{"compound": "amorphous ZrO2 with a Ru3Ta metal gate", "method": "r²SCAN", "remark": "a learned potential made the glass", "work function of the parted electrode [eV]": 4.31, "unrelaxed work of separation [J/m²]": 2.65}